Computed values

Y2PdAl3 [P63/mmc, no. 194] by r2SCAN meta-GGA (remark: metallic, and in good metals electrons carry most of the heat) → K/G 1.56, longitudinal sound velocity v_L 5.84 km/s, shear wave velocity 3.43 km/s, average speed of sound 3.80 km/s, Debye characteristic temperature 421 K, κ_L,min 0.97 W/(m K)